* Se2S (space group C2): r²SCAN+rVV10 and r²SCAN strongest Raman line 331 cm-1, strongest Raman line percent of area 29, strongest Raman line efficiency 7900 ×10⁻⁹ per cm per sr, total Raman efficiency 27000 ×10⁻⁹ per cm per sr, mean electronic permittivity 8.19
* CaZn2As2 (space group P-3m1): DFT-r2SCAN strongest Raman line 70 cm-1, strongest Raman line percent of area 50, strongest Raman line efficiency 1300 ×10⁻⁹ per cm per sr, total Raman efficiency 2600 ×10⁻⁹ per cm per sr, mean electronic permittivity 10.85
* Ba3Hf2Se7 (space group I4/mmm): r²SCAN+rVV10 and r²SCAN strongest Raman line 217 cm-1, strongest Raman line percent of area 49, strongest Raman line efficiency 970 ×10⁻⁹ per cm per sr, total Raman efficiency 2000 ×10⁻⁹ per cm per sr, mean electronic permittivity 7.90
* MgGa2SnAs4 (space group I-42m): r²SCAN+rVV10 and r²SCAN strongest Raman line 241 cm-1, strongest Raman line percent of area 27, strongest Raman line efficiency 2900 ×10⁻⁹ per cm per sr, total Raman efficiency 11000 ×10⁻⁹ per cm per sr, mean electronic permittivity 11.02